Calculated properties

We ran B3PW91 on MgCd2Hg2Se5 [I-4m2] and found that its computed E_g is 1.18 eV.
We ran HSE06 on Ba2CaCdC4O12 [Pm] and found that its computed E_g is 5.48 eV.
When Ti3AuRh2 [P4/mmm] is calculated with HISS, the computed E_g is 0.00 eV.
When CrTi(PO4)3 [P1] is calculated with HSE06, the computed E_g is 1.04 eV.
When cristobalite-type boron phosphate (on the r2SCAN structure) is calculated with r2SCANh, the computed E_g is 9.23 eV.
When the (110) surface plane of CrRuIrGa [F-43m] (8.4 Å film) is calculated with LDA (remark: not the ground state), the computed E_g is 0.00 eV.
We ran DD-r2SCANH+SOC on Ba3SrAu2O4Cl2 [Cm] and found that its computed E_g is 4.58 eV.
When ordered Sn0.125Ge0.125Si0.75 [P2221] (2 + 2 superlattice) is calculated with r2SCAN, the computed E_g is 0.62 eV.
When SrLaMgRuO6 [Pc] is calculated with HSE06, the computed E_g is 2.74 eV.
We ran HSE06 on NaAgBe2Cl6 [C2/c] and found that its computed E_g is 5.21 eV.
We ran HSE06 on SrCu2GaS4 [I-42m] and found that its computed E_g is 0.00 eV.
When Li3Ni2SbO6 [C2/m] is calculated with GW (G0W0@r2SCAN), the computed E_g is 4.60 eV.